Computed values

We ran PET-OMAD-S (machine-learned potential) on Sc2AlN3 [P-3m1] and found that its volume of the unit cell is 61.17 Å³ and its number of formula units Z is 1.

We ran SevenNet-0 (machine-learned potential) on Co₆Zn₂C [P4/mmm, #123] and found that its volume of the unit cell is 98.63 Å³, its number of atoms in the cell is 9 and its volume per atom is 10.96 Å³.

We ran PET-OMAD-S+D3(BJ) (machine-learned potential) on TiAs₂S₆ [R3, #146] and found that its volume of the unit cell (hexagonal axes, 27 atoms) is 568.0 Å³.

When Ca₂Mg₄AsBi₃ [Cm, #8] is calculated with DFT (LDA), the volume of the unit cell (Z = 2) is 541.8 Å³ and the volume per atom is 27.09 Å³.

When K₂AgVS₄ [Fddd, #70] is calculated with DFT-r2SCAN, the volume of the unit cell is 1689 Å³, the number of formula units Z is 8 and the volume per atom is 26.39 Å³.

When Au [I4/mmm, #139] is calculated with DFT-PBEsol, the volume of the unit cell is 34.88 Å³ and the number of atoms in the cell is 2.

When KScAu₂Al₂ [Cm, #8] is calculated with DFT-PBE, the volume of the unit cell (12 atoms) is 269.8 Å³.

When Ta₅NbN₆ [R3, #146] is calculated with DFT-PBEsol, the volume of the unit cell (hexagonal axes, Z = 3) is 461.4 Å³ and the volume per atom is 12.82 Å³.

When Sr4Cu2N [I4/mmm] is calculated with PET-OMat-S (machine-learned potential), the volume of the unit cell is 416.6 Å³ and the number of atoms in the cell is 14.

When WN [P63/mmc] is calculated with PET-OMAD-S (machine-learned potential), the volume of the unit cell (Z = 2) is 39.93 Å³ and the volume per atom is 9.982 Å³.

When Cu [Fm-3m] is calculated with DFT (LDA), the volume of the unit cell (4 atoms) is 43.76 Å³.

When SnSeS [Pmn2₁, #31] is calculated with r²SCAN+rVV10, the volume of the unit cell is 298.3 Å³ and the number of formula units Z is 4.

When LaMn₄As₁₂ [Im3̄, #204] is calculated with DFT-r2SCAN, the volume of the unit cell (34 atoms) is 652.1 Å³.

When HfSnSe₄ [P3̄m1, #164] is calculated with MACE-MPA-0+D3(BJ) (machine-learned potential), the volume of the unit cell (Z = 1) is 151.7 Å³ and the volume per atom is 25.28 Å³.

We ran optB88-vdW on Ir₃InAl₂ [P4/mmm, #123] and found that its volume of the unit cell (Z = 1) is 89.83 Å³.

We ran DFT-r2SCAN on NaN [I4̄m2, #119] and found that its volume of the unit cell is 113.4 Å³ and its number of formula units Z is 4.